Simulation summary

Task: estimate the r2SCAN+U result for Rb2ScPu3O12 (C2/m).
Answer: Vzz at the Rb nucleus 0.64 ×10²¹ V/m², EFG asymmetry parameter η at the Rb site 0.99, Rb quadrupolar coupling magnitude 2.08 MHz, highest-frequency Rb NQR line 1.20 MHz, Vzz at the Sc nucleus 2.34 ×10²¹ V/m² and EFG asymmetry parameter η at the Sc site 0.53